Calculated properties

Q: What does HSE06 (on a learned potential's structures, which DFT didn't relax again where its forces were small, with any size correction from that potential's own relaxations, and in HSE06's lattice) give for calcite-type CMnO₃ (remark: here with no correction for the supercell's size)?
A: The HSE06 diffusion barrier for interstitial copper along the most favourable path is 0.688 eV.

Q: What does MGGAC give for the (100) surface of ScTa2Ru [Immm] (9.5 Å film)?
A: The electron work function is 3.49 eV.

Q: What does DFT (r2SCAN) give for Ba₄RhRe₂O₁₂ (barium rhodium rhenium oxide) [R3m, #160]?
A: The net spin moment is 0.05 μB/atom.

Task: estimate the hybrid DFT (HSE06) result for Ca₃EuBr₈ (calcium europium bromide) [R3̄m, #166].
Answer: calculated direct band gap 3.12 eV

Task: estimate the DFT (r2SCAN) result for the Pd-Pt-Cu compound PdPtCu [I4mm, #107].
Answer: imaginary part of the dielectric constant due to interband transitions at 3 eV 9.6 and imaginary part of the dielectric constant due to interband transitions at 5 eV 5.2

Task: estimate the r2SCAN with HSE06 band edges result for Ti at the Ta position (Ti_Ta) in HoTaO₄ (holmium tantalum oxide) [C2/c, #15] (in the growth that favours it most).
Answer: energy of defect formation with the Fermi level at the gap centre -0.23 eV

Q: What does hybrid DFT (HSE06) give for interstitial O (Oᵢ) in MgO₇S₂ [P1̄, #2]?
A: The (−/2−) defect level above the top of the valence band is 3.18 eV and the (−/2−) defect level below the bottom of the conduction band is 4.69 eV.

Q: What does r2SCAN+rVV10 shifted to the HSE06 gap give for CsCuS [Cmcm]?
A: The calculated absorption onset relative to the band gap is 0.00 eV, the photon energy at which the direct absorption coefficient reaches 10 μm⁻¹ is 2.93 eV, the direct optical absorption coefficient α at λ = 589 nm is 0.00 per μm and the ideal solar cell efficiency η (thickness L = 0.5 μm, direct absorption) is 10.0 %.

Task: estimate the hybrid DFT (HSE06) result for NaLi₂MoF₆ (sodium lithium molybdenum fluoride) [R3̄, #148] (remark: doubtful: it includes the strain energy of another functional's geometry).
Answer: formation energy per atom -2.84 eV per atom

Task: estimate the r2SCAN + SOC result for CdSiP2 [I-42d].
Answer: SOC-induced valence-band spin splitting 0.00 meV, valence-band spin-splitting coefficient α 0.05 eV Å, spin splitting Δ_CB 1 meV and conduction-band spin-splitting coefficient α 0.10 eV Å

Q: What does DFT (r2SCAN) give for the Sc-Ru-Ga compound Sc₄Ru₃Ga [R3̄m, #166]?
A: The imaginary part of the dielectric constant due to interband transitions at 0.5 eV is 92, the imaginary part of the dielectric constant due to interband transitions at 0.75 eV is 67, the imaginary part of the dielectric constant due to interband transitions at 1 eV is 39, the imaginary part of the dielectric constant due to interband transitions at 1.25 eV is 26, the imaginary part of the dielectric constant due to interband transitions at 1.5 eV is 20 and the imaginary part of the dielectric constant due to interband transitions at 2 eV is 13.

Q: What does DFT (r2SCAN) give for CuIrMg₃PdY₃ [P6̄, #174]?
A: The stiffness coefficient c11 is 102 GPa, the stiffness coefficient c12 is 57.1 GPa, the stiffness coefficient c13 is 66.6 GPa, the stiffness coefficient c33 is 102 GPa and the stiffness coefficient c44 is 34.4 GPa.

Task: estimate the hybrid DFT (HSE06) result for TiNiSi-type GePtTi.
Answer: calculated band gap 0.00 eV

Q: What does r2SCAN+rVV10 give for PSbSr₂Zn [Cmc2₁, #36]?
A: The m_h* along a is 0.11 m0, the b-axis hole mass m_h,b is 0.59 m0 and the hole mass parallel to the c-axis is 0.67 m0.

Q: What does DFT (r2SCAN) give for Y₃AuC (yttrium gold carbide) [Pnma, #62]?
A: The unscreened free-carrier plasma energy ħω_p is 1.75 eV, the minimum unscreened plasma energy over polarizations is 1.40 eV, the energy of the lowest plasmon mode is 13.29 eV, the solar-weighted absorptance of an optically thick sample is 54 %, the T_lum (film thickness 10 nm) is 34 % and the energy width ΔE of the hyperbolic window is 0.00 eV.

Q: What does DFT (r2SCAN) give for Cm₂O₂(SO₄) [C2/c, #15]?
A: The size of the spin moment μ_S per curium atom with spin-orbit interaction included is 6.20 μB.